## orthorhombic Au6Ca2Sr (space group Immm)
r2SCAN meta-GGA results
spectral reflectance R(λ) at 450 nm: 49 %
spectral reflectance R(λ) at 550 nm: 50 %
spectral reflectance R(λ) at 633 nm: 48 %
spectral reflectance R(λ) at 650 nm: 48 %

## tetragonal ZnBaSr4 (space group P4/mmm)
r2SCAN+SOC results
density of electronic states g(E) within roughly 0.4 eV on either side of the Fermi level: 1.176 states/eV per atom

## tetragonal NbCoRa2O6 (space group I4/mmm)
HSE06 hybrid DFT results
largest sphere-integrated Co moment magnitude: 3.01 μB
largest sphere-integrated O moment magnitude: 0.20 μB

## KLiPbCl6 (space group P312)
r2SCAN+rVV10 results
energy above hull (E_hull): 36 meV atom⁻¹
cohesive energy: 3.00 eV/atom
ρ_calc: 3.07 g/cm^3
spin-orbit-corrected formation energy per atom: -1.478 eV/atom